Calculated properties

Q: What does r²SCAN give for orthorhombic Ir2CoCr (Pmm2)?
A: The energy above hull is 113 meV/atom, the cohesive energy is 5.69 eV/atom, the states at Fermi level is 0.73 per eV per atom, the unenhanced Sommerfeld coefficient is 6.92 mJ/(mol K²), the density is 15.82 g/cm³ and the formation energy with spin-orbit coupling is -0.078 eV/atom.

Q: What does r²SCAN give for Ti2CrGe6 (C222)?
A: The energy above hull is 106 meV/atom, the cohesive energy is 4.21 eV/atom, the states at Fermi level is 0.31 per eV per atom, the unenhanced Sommerfeld coefficient is 6.57 mJ/(mol K²) and the density is 6.94 g/cm³.